Computed values

film of Ir(111) (Fm-3m) on CaI2(0001) (P-3m1) by r2SCAN+rVV10 with HSE06 band edges (remark: this method failed a lab check: a barrier's change between two metals on one substrate) -> Schottky barrier Φn 2.14 eV, Schottky barrier Φp 2.13 eV
film of Pt(110) (Fm-3m) on SrCN2(01-12) (R-3m) by r2SCAN+rVV10 with HSE06 band edges (remark: this method failed a lab check: a barrier's change between two metals on one substrate) -> Schottky barrier Φn 2.59 eV, Schottky barrier Φp 1.82 eV
PdPb2/AlGaN2(000-1) stack by r2SCAN with HSE06 band edges (remark: this method failed its lab check) -> Schottky barrier Φn 2.96 eV, Schottky barrier Φp 1.22 eV
ScAg/6H-SiC(000-1) stack by r2SCAN with HSE06 band edges (remark: this method failed its lab check) -> Schottky barrier Φn 0.91 eV, Schottky barrier Φp 2.00 eV
film of ZrNi3(10-10) (P63/mmc) on XeF2(101) (I4/mmm) by r2SCAN+rVV10 with HSE06 band edges (remark: this method failed a lab check: a barrier's change between two metals on one substrate) -> Schottky barrier Φn 0.617 eV, Schottky barrier Φp 3.26 eV
YC2/ZnS(110) stack by r2SCAN with HSE06 band edges (remark: this method failed its lab check) -> Schottky barrier Φn 1.14 eV, Schottky barrier Φp 2.22 eV
EuSi2/Si(001) stack, with interfacial Sn by r2SCAN with HSE06 band edges (remark: this method failed its lab check) -> Schottky barrier Φn 0.51 eV, Schottky barrier Φp 0.61 eV
Au/CdSe(0001) stack by r2SCAN with HSE06 band edges (remark: this method failed a lab check: a barrier's change between two contacts on one III–V crystal; this method failed a lab check: a barrier's change between two nitrides or other such compounds on Si or Ge) -> Schottky barrier Φn 0.569 eV, Schottky barrier Φp 0.846 eV; vs experiment: Au on CdSe: Schottky barrier for electrons = 0.49 eV (300 K, n-type)
film of Zr2Ni(110) (I4/mcm) on CaF2(111) (Fm-3m) by r2SCAN+rVV10 with HSE06 band edges (remark: this method failed a lab check: a barrier's change between two metals on one substrate) -> Schottky barrier Φn 2.51 eV, Schottky barrier Φp 6.99 eV
Ta3Sb/diamond(001) stack by r2SCAN with HSE06 band edges (remark: this method failed its lab check) -> Schottky barrier Φn 3.78 eV, Schottky barrier Φp 1.51 eV
Ca/GaSb(001) stack by r2SCAN with HSE06 band edges (remark: this method failed a lab check: a barrier's change between two contacts on one III–V crystal; this method failed a lab check: a barrier's change between two nitrides or other such compounds on Si or Ge) -> Schottky barrier Φn -0.21 eV, Schottky barrier Φp 0.75 eV
NiB/O-terminated diamond(111) stack by r2SCAN with HSE06 band edges (remark: this method failed its lab check) -> Schottky barrier Φn 2.87 eV, Schottky barrier Φp 2.42 eV